FeGaY (P4/nmm, no. 129), -2% equibiaxial strain in (110) / PBEsol+DMFT / electronic heat capacity coefficient γ 5.001 mJ/(mol K²)
P₂Pd₄Sr (Cmmm, no. 65) / r2SCAN / energy above hull 57 meV/atom / cohesive energy 4.32 eV/atom / states at Fermi level 0.44 per eV per atom / unenhanced Sommerfeld coefficient 7.35 mJ/(mol K²) / density 8.10 g/cm³
CoRh₇ (I4/mmm, no. 139) / PBEsol+DMFT / electronic heat capacity coefficient γ 45.136 mJ/(mol K²)
CrFe₂Si (I4/mmm, no. 139) / PBEsol+DMFT / electronic heat capacity coefficient γ 39.932 mJ/(mol K²)
CeF₈K₃ (Pm3̄m, no. 221) / r2SCAN / energy above hull 58 meV/atom / cohesive energy 4.32 eV/atom / states at Fermi level 0.81 per eV per atom / unenhanced Sommerfeld coefficient 22.8 mJ/(mol K²) / density 3.24 g/cm³
Ti2V2C3 (C2/m) / r2SCAN, harmonic, at constant volume / harmonic heat capacity at 298 K by r2SCAN 120.4 J/(mol K)
V2In2N (R-3m) / PBEsol+DMFT / electronic heat capacity coefficient γ 11.725 mJ/(mol K²)
Fe₅Hf₄Sc (P4/mmm, no. 123) / PBEsol+DMFT / electronic heat capacity coefficient γ 7.85 mJ/(mol K²)